r²SCAN+D4 predicts that (Se3S5)(Br2)2 [Cm] has a magnetic moment of 0.00 μB per formula unit.
rSCAN gives ReSnS₄ [C2/m] (remark: another spin order may be lower) a magnetic moment of 2.67 μB per formula unit.
DFT (r2SCAN) predicts that Nb9C6Sb2 [P-31m] has a magnetic moment of 0.00 μB per formula unit.
DFT (r2SCAN) gives Hg₃Hf₅N₃ [P6₃mc] a magnetic moment of 0.00 μB per formula unit.
DFT (PBE) gives Ta4Re3Pt [Im-3m] a magnetic moment of 0.00 μB per formula unit.
r²SCAN+rVV10 gives HfAl₂Te₅ [Cmcm] a magnetic moment of 0.00 μB per formula unit.
r²SCAN+D4 predicts that lithium dihydrogen arsenate [C2] has a magnetic moment of 0.00 μB per formula unit.
DFT (r2SCAN) gives NiPt₂Co₃Pd₂ [I4̄m2] (remark: another spin order may be lower) a magnetic moment of 8.86 μB per formula unit.
r²SCAN+U gives Mg3W4O16 [P-1] (remark: the magnetic order is undecided) a magnetic moment of 1.00 μB per formula unit.
r²SCAN+U predicts that CoRbO₂ [P4₁2₁2] has a magnetic moment of 0.00 μB per formula unit.
DFT (r2SCAN) predicts that Sc2Nb2AlC2Br [P63/mmc] has a magnetic moment of 0.00 μB per formula unit.
DFT (PBEsol) predicts that AgYSi [Pnma] has a magnetic moment of 0.00 μB per formula unit.
DFT (r2SCAN) predicts that Cu₄CoHf [F4̄3m] (remark: another spin order may be lower) has a magnetic moment of 1.28 μB per formula unit.
r²SCAN+U gives CuAg₆F₁₂ [P1̄] a magnetic moment of 0.00 μB per formula unit.
r²SCAN+SOC predicts that RuMnYGe₂ [I4̄m2] has a magnetic moment of 2.81 μB per formula unit.
DFT (r2SCAN) gives Cr₂LaSi₂ [I4/mmm] a magnetic moment of 0.00 μB per formula unit.